Calculated properties

- HgGe5Si2SbAs (Imm2): r2SCANh volume of the unit cell (Z = 2) 484.0 Å³
- CuIn2PSe2 (I-4m2): SCAN+rVV10 volume of the unit cell (Z = 2) 294.4 Å³
- Al2Se5 (I4/m): AM05 volume of the unit cell (14 atoms) 341.8 Å³, volume per atom 24.41 Å³
- Cu<sub>3</sub>SbS<sub>4</sub> (P-43m): PBEsol volume of the unit cell 153.8 Å³, number of atoms in the cell 8